Crystal	Space group	System	Method	Remark	Result
a-Sn-Al-In-Zn-O (cation ratio Sn:Al:In:Zn = 41:26:18:15)	-	-	r²SCAN+rVV10	a learned potential made the glass	Cahill-Watson-Pohl minimum thermal conductivity at T = 300 K 1.0 W/(m·K); Cahill–Pohl κ_min in the high-temperature limit 1.2 W/(m·K); longitudinal elastic wave speed 5.51 km s⁻¹; shear wave speed 2.87 km s⁻¹
W3MoSe6S2	P3m1	at 600 K	r²SCAN+rVV10	-	κ_L along a in a single 100 nm grain 18 W/(m·K); lattice thermal conductivity along the b axis within a single 100 nm grain 18 W/(m·K); lattice thermal conductivity along the c axis within a single 100 nm grain 0.28 W/(m·K)